DFT results

With PBE, we obtain for AgGaTe2 in I-42d a crystal density of 5.68 g cm⁻³, an E_compound − E_competing phases of -50 meV atom⁻¹ and a cohesion energy of 2.78 eV/atom. Measurements on AgGaTe2 (I-42d) find a density of 6.05 g/cm³ (chalcopyrite, X-ray) and a cohesive energy of 2.81 eV per atom (heat of atomization).